Simulation summary

r²SCAN+SOC gives Cr2RuIr9 in P4/mmm a m$_{orb}$(Cr) for M ∥ c of 0.056 μ_B and a μ$_{orb}$ of Cr (spins ∥ [110]) of 0.060 μ_B.

r²SCAN+SOC predicts that Ta2WFe in Fm-3m has a m$_{orb}$(W) for M ∥ c of -0.002 μ_B, a m$_{orb}$(Fe) for M ∥ c of 0.072 μ_B, a W orbital magnetic moment (spin quantization axis along a) of -0.012 μ_B and a Fe orbital magnetic moment (spin quantization axis along a) of 0.088 μ_B.

r²SCAN+SOC gives CuCo$_{2}$FeN in P4/mmm, No. 123 a Cu orbital magnetic moment (spin quantization axis along a) of 0.005 μ_B and a N orbital magnetic moment (spin quantization axis along a) of 0.002 μ_B.

r²SCAN+SOC gives MnSrLi$_{3}$N$_{3}$ in R$\bar{3}$, No. 148 a m$_{orb}$(Mn) for M ∥ c of -0.011 μ_B and a Mn orbital magnetic moment (spin quantization axis along a) of -0.010 μ_B.

r²SCAN+SOC predicts that Al$_{2}$IrNiFe$_{2}$Mn$_{2}$ in P$\bar{4}$m2, No. 115 has a m$_{orb}$(Ni) for M ∥ b of 0.024 μ_B, a m$_{orb}$(Ir) for M ∥ b of 0.012 μ_B and a Ni orbital magnetic moment (spin quantization axis along a) of 0.026 μ_B.

r²SCAN+SOC gives MoNbMnO$_{6}$ in P4$_{2}$nm, No. 102 a m$_{orb}$(Mn) for M ∥ c of -0.005 μ_B, a m$_{orb}$(Nb) for M ∥ c of -0.001 μ_B, a m$_{orb}$(Mo) for M ∥ c of -0.043 μ_B, a Mn orbital magnetic moment (spin quantization axis along a) of -0.003 μ_B, a Nb orbital magnetic moment (spin quantization axis along a) of -0.003 μ_B and a Mo orbital magnetic moment (spin quantization axis along a) of -0.040 μ_B.

r²SCAN+SOC predicts that Pt$_{9}$V$_{2}$Mg in P4/mmm, No. 123 has a m$_{orb}$(V) for M ∥ c of 0.048 μ_B and a V orbital magnetic moment (spin quantization axis along a) of 0.037 μ_B.

r²SCAN+SOC predicts that MnCoPtZn in F-43m has a μ$_{orb}$ of Co (spins ∥ [1 $\bar{1}$ 1]) of 0.038 μ_B and a μ$_{orb}$ of Pt (spins ∥ [110]) of 0.013 μ_B.